Simulation summary

AuSbSe (Cm, No. 8) was studied in HSE06, where its computed Eg^SOC equals 0.00 eV.
Within r²SCAN, ZrTi2Sb (Cmcm, No. 63) is found to have a computed Eg^SOC of 0.00 eV.
Rb2Na4ZnSn2 (C2/m, No. 12) was studied in HSE06, where its computed Eg^SOC equals 0.00 eV.
Sr2IrGe (R3m, No. 160) was studied in r2SCAN+rVV10, where its computed Eg^SOC equals 0.00 eV.
CrRh2Pt3 (Fddd, No. 70) was studied in r²SCAN, where its computed Eg^SOC equals 0.00 eV.
Th3AuC (Cmcm, No. 63) was studied in r²SCAN, where its computed Eg^SOC equals 0.00 eV.
Within r²SCAN, δ-Ni3Sb is found to have a computed Eg^SOC of 0.00 eV.
Within r²SCAN, USF (P4/nmm, No. 129) is found to have a computed Eg^SOC of 0.00 eV.